Computed values

## cubic Li4BaCu3F12 (Im-3)
r2SCAN+U results
energy above the convex hull: 0.0 meV atom⁻¹
mass per unit volume: 4.54 g/cm^3

## monoclinic tricalcium orthophosphate (Ca3(PO4)2) (P21/c)
DFT (r2SCAN) results
formation energy per atom: -3.08 eV per atom
experiment: formation enthalpy -4126 kJ/mol (α, 298 K)

## orthorhombic SrCaAu4 (Immm)
DFT (r2SCAN) results
Sr 4d partial density of states at the Fermi level per eV per Sr atom: 0.30
Ca 3d partial density of states at the Fermi level per eV per Ca atom: 0.24
Au 5d partial density of states at the Fermi level per eV per Au atom: 0.044

## (0001) trigonal Li7BaBi surface (P3m1)
RPBE results
DFT (RPBE) adsorption energy for N*: -1.73 eV

## monoclinic Ag2CuAu9 (C2/m), +1.5% biaxial strain in the (100) plane
hybrid DFT (HSE06) results
V/N: 17.4 Å3/atom

## CuPt-type InGaAs2
r2SCAN+rVV10 results
formation energy per atom: -0.37 eV per atom

## tetragonal CuAlSi2N4 (I-4)
DFT (r2SCAN) results
rigidity modulus: 135 GPa
Young's modulus E: 339 GPa

## monoclinic K2BiF8 (C2/m)
DFT (r2SCAN) results
net magnetization: 0.09 μ_B/atom